1. ReTeS (space group F-43m, no. 216), temperature: 600, bands: hse06, carriers: holes, doping: 19: strained cells' levels (r²SCAN, without spin-orbit coupling) valence-band deformation potential 1.8 eV